Simulation summary

r²SCAN run on Ba3LaRuO6 (space group R-3c) (remark: the magnetic order is undecided) finished: magnetic moment = 0.00 μB/formula unit
r²SCAN run on Mg2HgTe3 (space group P3m1) finished: magnetic moment = 0.00 μB per formula unit
r²SCAN run on tetragonal Cu3 O2 Se2 Sr2 (space group I4/mmm) finished: total magnetic moment per formula unit = 0.00 μ_B
r²SCAN run on orthorhombic Co4 Hf3 Si4 (space group Immm) finished: magnetic moment = 1.90 μB/formula unit
r²SCAN run on Ag2AlBSe4 (space group I-4) finished: magnetic moment = 0.00 μB per formula unit
r²SCAN+rVV10 run on monoclinic C1 O6 Sn1 Zn2 (space group P2_1/m) finished: net moment per formula unit = 0.00 μB
r²SCAN run on orthorhombic Ru1 Th1 Y2 (space group Pnma) finished: total spin moment per formula unit = 0.00 μB
r²SCAN+rVV10 run on Na4BaSb2 (space group R-3m) finished: net magnetic moment = 0.00 μB/formula unit